BaEu6H2Si3B6O26 (space group P6mm) was studied in r²SCAN (remark: has imaginary modes; without LO-TO splitting), where its highest optical phonon frequency at Γ equals 3648 cm⁻¹. Within PBEsol, Sc8ZrC6 (space group R-3, No. 148) (at 1.5 GPa) is found to have an atomic volume of 16 Å³ per atom.